{"compound": "AuHfTiO5", "space_group": "P2/m, no. 10", "method": "r2SCAN+U", "net magnetization [Bohr magnetons per atom]": 0.00}
{"compound": "FeHfF6", "space_group": "Immm", "method": "r2SCAN+U", "net magnetization [Bohr magnetons per atom]": 0.00}
{"compound": "Hf3Zr3TaOs2", "space_group": "I4mm, no. 107", "method": "r2SCAN", "net magnetization [Bohr magnetons per atom]": 0.00}
{"compound": "Bi2AlSe2BrCl4", "space_group": "P-1, no. 2", "method": "r2SCAN+rVV10", "net magnetization [Bohr magnetons per atom]": 0.00}